According to PBEsol+DMFT, gamma-manganese sulfide (at 2 GPa) (remark: not the ground state) has a highest long-lived on-site d-electron moment in the paramagnetic (PM) phase of 4.399 μ_B and a largest unscreened (instantaneous) d-shell local moment of 4.453 μ_B.
At the PBEsol+DMFT level, Pd3FePt4 [P4/mmm, no. 123] (on the lattice of Mn3FePt4) shows a highest long-lived on-site d-electron moment in the paramagnetic (PM) phase of 2.649 μ_B and a largest unscreened (instantaneous) d-shell local moment of 2.845 μ_B.
At the PBEsol+DMFT level, tetragonal rutile vanadium dioxide (+2.25% shear strain between [110] and [001]) shows a highest long-lived on-site d-electron moment in the paramagnetic (PM) phase of 0.726 μ_B, a largest unscreened (instantaneous) d-shell local moment of 1.603 μ_B and a ratio of the quasiparticle effective mass to the band mass of 2.049.
At the PBEsol+DMFT level, the (010) PtNi2Ag3O6 surface [C2/m, no. 12] (13.5 Å film) shows a highest long-lived on-site d-electron moment in the paramagnetic (PM) phase of 1.833 μ_B and a largest unscreened (instantaneous) d-shell local moment of 1.888 μ_B.